Computed values

Formula	Space group	System	Functional	S (900 K, doping 1e+18 cm⁻³) [uV/K]	S (900 K, doping 1e+19 cm⁻³) [uV/K]	S (900 K, doping 1e+20 cm⁻³) [uV/K]	S (900 K, doping 1e+21 cm⁻³) [uV/K]
LaBiO<sub>4</sub>	P2<sub>1</sub>/c	electrons as charge carriers	HSE06 + spin-orbit coupling	-581	-384	-200	-70